Calculated properties

Q: What does r²SCAN give for Au₅Cs₇H₂ (space group Immm)?
A: The ΔH_f is -0.28 eV per atom.